Simulation summary

r2SCAN with HSE06 band edges gives the Pd_i defect in carbon (No. 227) (in the growth environment that most promotes this defect) a defect formation energy of the +2 charge state for EF at the valence band edge of 21.62 eV, a defect formation energy of the +1 charge state for EF at the valence band edge of 21.75 eV, a defect formation energy of the 0 charge state for EF at the valence band edge of 22.63 eV and a defect formation energy of the -1 charge state for EF at the valence band edge of 26.44 eV. r2SCAN with HSE06 band edges gives the V_Be defect in chalcopyrite BeGeP2 (in the growth environment that most promotes this defect) (remark: further charges may be stable) a defect formation energy of the +3 charge state for EF at the valence band edge of 2.11 eV, a defect formation energy of the +2 charge state for EF at the valence band edge of 1.69 eV, a defect formation energy of the +1 charge state for EF at the valence band edge of 1.88 eV, a defect formation energy of the 0 charge state for EF at the valence band edge of 2.48 eV, a defect formation energy of the -1 charge state for EF at the valence band edge of 2.94 eV and a defect formation energy of the -2 charge state for EF at the valence band edge of 3.89 eV. r2SCAN with HSE06 band edges gives interstitial F in CaInF5 (C2/c) (in the growth that favours it most) a defect formation energy of the +1 charge state for EF at the valence band edge of 0.49 eV, a defect formation energy of the 0 charge state for EF at the valence band edge of 1.55 eV and a defect formation energy of the -1 charge state for EF at the valence band edge of 3.45 eV. r2SCAN+rVV10 with HSE06 band edges predicts that the S_P defect in Ba3Sn2P4 (No. 14) (Wyckoff 4e, fractional coordinates (0.07, 0.68, 0.2), defect formation energy minimized over allowed chemical potentials) (remark: further charges may be stable) has a defect formation energy of the +1 charge state for EF at the valence band edge of -0.15 eV and a defect formation energy of the -1 charge state for EF at the valence band edge of 2.29 eV. r2SCAN+rVV10 with HSE06 band edges gives the Al_Mg defect in Mg3Se2S (No. 9) (4a (0.0, 0.24, 0.51), allowed μi giving the lowest defect ΔHf) (remark: further charges may be stable) a defect formation energy of the +1 charge state for EF at the valence band edge of -2.39 eV and a defect formation energy of the -1 charge state for EF at the valence band edge of 5.02 eV. r2SCAN with HSE06 band edges predicts that Be on Ge's site in BeGeN2 (Pna21) (in equilibrium with the phases into which the crystal would decompose) (remark: further charges may be stable) has a defect formation energy of the -1 charge state for EF at the valence band edge of 4.65 eV and a defect formation energy of the -2 charge state for EF at the valence band edge of 6.22 eV. r2SCAN with HSE06 band edges predicts that the F_Se defect in BiRhSe (No. 198) (in the growth environment that most promotes this defect) (remark: further charges may be stable) has a defect formation energy of the +1 charge state for EF at the valence band edge of 1.03 eV and a defect formation energy of the 0 charge state for EF at the valence band edge of 1.71 eV. r2SCAN+rVV10 with HSE06 band edges gives the Se_I defect in Ba3S4I2 (No. 15) (μi fixed by the host's decomposition phases) a defect formation energy of the +1 charge state for EF at the valence band edge of 0.19 eV, a defect formation energy of the 0 charge state for EF at the valence band edge of 0.92 eV and a defect formation energy of the -1 charge state for EF at the valence band edge of 1.77 eV. r2SCAN+rVV10 with HSE06 band edges gives the V_Ge defect in GST-124 (No. 160) (in the growth environment that most promotes this defect) (remark: further charges may be stable) a defect formation energy of the 0 charge state for EF at the valence band edge of 0.57 eV, a defect formation energy of the -1 charge state for EF at the valence band edge of 0.57 eV and a defect formation energy of the -2 charge state for EF at the valence band edge of 0.58 eV. r2SCAN with HSE06 band edges gives the Cd_S defect in ordered Mg0.8Cd0.2S (No. 119) (defect at 4f (0, 0.5, 0.05), synthesis conditions under which it forms most readily) a defect formation energy of the -2 charge state for EF at the valence band edge of 11.29 eV. r2SCAN with HSE06 band edges gives the Ca_Y defect in yttrium cyanamide (No. 167) (μi fixed by the host's decomposition phases) (remark: further charges may be stable) a defect formation energy of the 0 charge state for EF at the valence band edge of 2.52 eV and a defect formation energy of the -1 charge state for EF at the valence band edge of 3.74 eV. r2SCAN+rVV10 with HSE06 band edges predicts that the V_Ga defect in AgZnGaTe3 (No. 8) (in the growth environment that most promotes this defect) (remark: further charges may be stable) has a defect formation energy of the -2 charge state for EF at the valence band edge of 1.88 eV and a defect formation energy of the -3 charge state for EF at the valence band edge of 2.68 eV. r2SCAN with HSE06 band edges gives the O_P defect in BeSnAsP (No. 24) (in the growth environment that most promotes this defect) (remark: further charges may be stable) a defect formation energy of the +1 charge state for EF at the valence band edge of 3.45 eV, a defect formation energy of the 0 charge state for EF at the valence band edge of 3.63 eV, a defect formation energy of the -1 charge state for EF at the valence band edge of 3.75 eV, a defect formation energy of the -2 charge state for EF at the valence band edge of 4.96 eV and a defect formation energy of the -3 charge state for EF at the valence band edge of 6.46 eV. r2SCAN+rVV10 with HSE06 band edges gives the Sb_Te defect in rock-salt barium monotelluride (in the growth environment that most promotes this defect) a defect formation energy of the +3 charge state for EF at the valence band edge of 0.80 eV, a defect formation energy of the +2 charge state for EF at the valence band edge of 0.86 eV, a defect formation energy of the +1 charge state for EF at the valence band edge of 0.58 eV, a defect formation energy of the 0 charge state for EF at the valence band edge of 0.95 eV and a defect formation energy of the -1 charge state for EF at the valence band edge of 1.98 eV. r2SCAN with HSE06 band edges gives the V_Zn defect in ordered Cd0.25Zn0.75Se (No. 215) (in the growth environment that most promotes this defect) a defect formation energy of the +2 charge state for EF at the valence band edge of 1.55 eV, a defect formation energy of the 0 charge state for EF at the valence band edge of 2.27 eV, a defect formation energy of the -1 charge state for EF at the valence band edge of 2.45 eV and a defect formation energy of the -2 charge state for EF at the valence band edge of 3.40 eV. r2SCAN+rVV10 with HSE06 band edges predicts that the F_Te defect in TiGeTe6 (No. 12) (Wyckoff position 4i (0.35, 0, 0.98), at the chemical potential limit that most favours the defect) (remark: further charges may be stable) has a defect formation energy of the +1 charge state for EF at the valence band edge of 1.61 eV, a defect formation energy of the 0 charge state for EF at the valence band edge of 2.05 eV and a defect formation energy of the -1 charge state for EF at the valence band edge of 2.19 eV. r2SCAN+rVV10 with HSE06 band edges predicts that the Si_i defect in silicon(IV) selenide (No. 14) (in the growth environment that most promotes this defect) has a defect formation energy of the +2 charge state for EF at the valence band edge of 0.33 eV, a defect formation energy of the +1 charge state for EF at the valence band edge of 1.10 eV, a defect formation energy of the 0 charge state for EF at the valence band edge of 2.02 eV, a defect formation energy of the -1 charge state for EF at the valence band edge of 4.29 eV and a defect formation energy of the -2 charge state for EF at the valence band edge of 7.07 eV. r2SCAN with HSE06 band edges predicts that the Mg_Al defect in Ag2InAlO4 (No. 164) (μi fixed by the host's decomposition phases) (remark: further charges may be stable) has a defect formation energy of the 0 charge state for EF at the valence band edge of 0.18 eV and a defect formation energy of the -1 charge state for EF at the valence band edge of 0.64 eV. r2SCAN with HSE06 band edges predicts that the Co_Ga defect in BaCaGa4O8 (No. 44) (in the growth environment that most promotes this defect) (remark: further charges may be stable) has a defect formation energy of the +2 charge state for EF at the valence band edge of -1.49 eV, a defect formation energy of the +1 charge state for EF at the valence band edge of -1.30 eV, a defect formation energy of the -1 charge state for EF at the valence band edge of 4.04 eV and a defect formation energy of the -2 charge state for EF at the valence band edge of 9.85 eV. r2SCAN with HSE06 band edges gives the V_Ge defect in half-Heusler LiAlGe (in the growth environment that most promotes this defect) (remark: further charges may be stable) a defect formation energy of the +2 charge state for EF at the valence band edge of 2.61 eV, a defect formation energy of the +1 charge state for EF at the valence band edge of 2.46 eV and a defect formation energy of the 0 charge state for EF at the valence band edge of 2.67 eV. r2SCAN+rVV10 with HSE06 band edges predicts that F on S's site in Ta2PdS6 (C2/m) (site 4i at 0.34 0 0.46, in the growth that favours it most) has a defect formation energy of the +1 charge state for EF at the valence band edge of 0.42 eV and a defect formation energy of the 0 charge state for EF at the valence band edge of 0.71 eV. r2SCAN+rVV10 with HSE06 band edges predicts that the Ba_i defect in Ba3Al3As5 (No. 167) (in the growth environment that most promotes this defect) (remark: further charges may be stable) has a defect formation energy of the +2 charge state for EF at the valence band edge of -0.85 eV and a defect formation energy of the +1 charge state for EF at the valence band edge of 0.25 eV. r2SCAN+rVV10 with HSE06 band edges predicts that the H_i defect in thorium chloride (No. 141) (in the growth environment that most promotes this defect) has a defect formation energy of the +1 charge state for EF at the valence band edge of -0.95 eV, a defect formation energy of the 0 charge state for EF at the valence band edge of 3.03 eV and a defect formation energy of the -1 charge state for EF at the valence band edge of 5.09 eV. r2SCAN+rVV10 with HSE06 band edges predicts that the Cr_i defect in indium monoarsenide (in the growth environment that most promotes this defect) (remark: further charges may be stable) has a defect formation energy of the +3 charge state for EF at the valence band edge of 1.21 eV, a defect formation energy of the +2 charge state for EF at the valence band edge of 0.73 eV and a defect formation energy of the +1 charge state for EF at the valence band edge of 0.83 eV. r2SCAN+rVV10 with HSE06 band edges predicts that Bi on Zn's site in Ba2ZnBi2 (Ibam) (in the growth that favours it most) has a defect formation energy of the +1 charge state for EF at the valence band edge of 1.28 eV, a defect formation energy of the 0 charge state for EF at the valence band edge of 1.66 eV, a defect formation energy of the -1 charge state for EF at the valence band edge of 1.74 eV and a defect formation energy of the -2 charge state for EF at the valence band edge of 2.43 eV. r2SCAN with HSE06 band edges predicts that interstitial H in ZnGa2S4 (P-42m) (in the growth that favours it most) has a defect formation energy of the +1 charge state for EF at the valence band edge of -0.40 eV and a defect formation energy of the -1 charge state for EF at the valence band edge of 4.50 eV. r2SCAN with HSE06 band edges gives the Ta_Rh defect in Sr2RhTaO6 (No. 87) (in the growth environment that most promotes this defect) (remark: further charges may be stable) a defect formation energy of the +2 charge state for EF at the valence band edge of -2.62 eV and a defect formation energy of the +1 charge state for EF at the valence band edge of 0.03 eV. r2SCAN with HSE06 band edges gives Ag on Ca's site in CaAg2O4 (I41/a) (in equilibrium with the phases into which the crystal would decompose) a defect formation energy of the 0 charge state for EF at the valence band edge of 1.54 eV and a defect formation energy of the -1 charge state for EF at the valence band edge of 3.53 eV. r2SCAN+rVV10 with HSE06 band edges gives the H_i defect in BiScTe3 (No. 160) (in the growth environment that most promotes this defect) a defect formation energy of the +1 charge state for EF at the valence band edge of 1.21 eV, a defect formation energy of the 0 charge state for EF at the valence band edge of 2.04 eV and a defect formation energy of the -1 charge state for EF at the valence band edge of 2.61 eV. r2SCAN with HSE06 band edges predicts that the Cu_Al defect in AgCuAl2Se4 (No. 121) (in the growth environment that most promotes this defect) (remark: further charges may be stable) has a defect formation energy of the 0 charge state for EF at the valence band edge of 0.80 eV and a defect formation energy of the -2 charge state for EF at the valence band edge of 2.24 eV. r2SCAN+rVV10 with HSE06 band edges gives the Li_Cd defect in CsNiCl3-type cesium cadmium tribromide (in the growth environment that most promotes this defect) (remark: further charges may be stable) a defect formation energy of the 0 charge state for EF at the valence band edge of 1.02 eV and a defect formation energy of the -1 charge state for EF at the valence band edge of 2.23 eV. r2SCAN with HSE06 band edges predicts that the C_i defect in hexagonal Al4SiC4 (in the growth environment that most promotes this defect) (remark: further charges may be stable) has a defect formation energy of the -2 charge state for EF at the valence band edge of 6.27 eV.